Compound, Theory, Interface energy [J m-2]
YAu on top of H-terminated diamond(111), r2SCAN meta-GGA, -0.01
PtBi on top of β-Ga2O3(-201), r2SCAN meta-GGA, 1.27